DFT results

Sc2Co3Al (No. 194) by r2SCAN with spin–orbit coupling → spin magnetization μ₀M 0.48 T